formula, functional, remark, S_vib(300 K) [k_B per atom], phonon zero-point energy [meV/atom]
Zr0.36La0.26Nb0.23Y0.15O1.91 glass, r2SCAN+rVV10, a learned potential made the glass, 2.51, 63.9